monoclinic MoY2O6
functional: a fit to the RPA's screening (on r2SCAN's bands)
inverse range of the screening: 1.43 Å⁻¹